Within GFN1-xTB (tight binding), Ga3InN4 (space group P-43m) is found to have a conventional cell volume of 110.5 Å³ and a number of formula units Z of 1.
Ti4InAlN2 (space group Pmmn) was studied in r²SCAN, where its unit cell volume equals 218.9 Å³, its number of formula units Z equals 2 and its volume per atom equals 13.68 Å³.
BaSrF2Cl2 (space group R-3m) was studied in GGA-PBE, where its conventional cell volume (hexagonal axes) equals 478.7 Å³ and its number of formula units Z equals 3.
Mg2AuIn (space group Pmm2) was studied in PET-OMat-S (machine-learned potential), where its unit cell volume equals 83.93 Å³, its number of formula units Z equals 1 and its volume per atom equals 20.98 Å³.
C10H17NO3 (space group P21) was studied in r2SCAN+rVV10, where its cell volume V (62 atoms) equals 489.8 Å³.
SnGe3 (space group R3m) was studied in LDA, where its cell volume (hexagonal axes) equals 589.6 Å³, its number of formula units Z equals 6 and its volume per atom equals 24.57 Å³.
Fe2OF4 (space group P2/m) was studied in PBE+U, where its cell volume (Z = 2) equals 194.7 Å³.
Hf2CN (space group Pmm2) was studied in r2SCAN-L, where its unit cell volume equals 192.2 Å³ and its number of atoms in the cell equals 16.
Within r2SCAN0, cubic Laves phase LuAl2 (space group Fd-3m) is found to have a unit cell volume of 459.6 Å³ and a number of formula units Z of 8.
Na2TiCrS4 (space group P2/m) was studied in MACE-MPA-0 (machine-learned potential), where its unit cell volume (8 atoms) equals 147.0 Å³.
Within PET-MAD-S 1.6 (machine-learned potential), TiTaMo4 (space group Cmmm) is found to have a volume of the unit cell (Z = 2) of 194.3 Å³.
Within GGA-PBE, Al2In2BiAs2Sb (space group Pmm2) is found to have a conventional cell volume (Z = 1) of 243.3 Å³ and a volume per atom of 30.41 Å³.